DFT results

## tetragonal OsGa3 (P42/mnm, tetragonal)
r2SCAN results
electron mass (in the ab plane): 0.72 m_e
electron mass (along c): 0.83 m_e

## orthorhombic BaNiO2 (Cmcm, orthorhombic)
r2SCAN+U results
electron mass (along c): 1.1 m_e
electron mass (along a): 1.8 m_e
electron mass (along b): 3.0 m_e

## rhombohedral NaBa3TaS6 (R-3c, rhombohedral)
r2SCAN+rVV10 results
electron mass (in the ab plane): 1.2 m_e
electron mass (along c): 0.70 m_e

## hexagonal SiP2O7 (silicon pyrophosphate) (P63/m, hexagonal)
r2SCAN results
electron mass (in the ab plane): 0.58 m_e
electron mass (along c): 0.45 m_e